Q: What does r2SCAN+rVV10 give for LuInBr₆ [C2, #5]?
A: The lutetium 5d occupation number per atom is 1.7, the lutetium 4f occupation number per atom is 14, the Lu 4f-band center vs. VBM (occupied states) is -3.43 eV, the indium 5s occupation number per atom is 0.9, the In 5s-band center vs. VBM (occupied states) is -5.56 eV and the indium 5p occupation number per atom is 1.5.

Task: estimate the r2SCAN result for the 121Sb Mössbauer spectrum of Sc11Sb3O24 [P1].
Answer: mean isomer shift δ with respect to InSb 8.02 mm/s

Task: estimate the r2SCAN result for Ca₄AsS₂Cl [I4/mmm, #139].
Answer: ε(0) 12.0

Task: estimate the HSE06 result for ordered Cd₀.₇₅Zn₀.₂₅Cl₂ [R3̄m, #166].
Answer: computed VBM–CBM gap 5.05 eV

Task: estimate the r2SCAN+rVV10 result for the neutral Ag vacancy (V(Ag)) in TlAg₂InS₄ [I4̄, #82].
Answer: change in total cell magnetization due to one vacancy 0.00 μB

Task: estimate the r2SCAN result for CaVB4 [P6/mmm].
Answer: ωp 3.78 eV, rms Fermi velocity ⟨v_F²⟩^(1/2) 3.69 ×10⁵ m/s, product of electrical resistivity ρ and carrier mean free path λ 13.8 ×10⁻¹⁶ Ω m², minimum plasma frequency 2.53 eV, Drude plasma energy (maximum over directions) 4.27 eV and best-axis ρλ 11.3 ×10⁻¹⁶ Ω m²

Q: What does r2SCAN give for Ti₂Pd₃Cu [P4mm, #99]?
A: The ε2^inter(3 eV) is 23 and the ε2^inter(5 eV) is 8.8.

Task: estimate the r2SCAN+rVV10 shifted to the HSE06 gap result for C₁₃H₁₃N₅O [P1̄, #2].
Answer: zero-frequency electronic refractive index 1.83, electronic contribution to the dielectric constant 3.34, index of refraction at 589 nm 1.88, Δn (long-wavelength limit) 0.268, birefringence (λ = 589 nm) 0.297 and Abbe number 21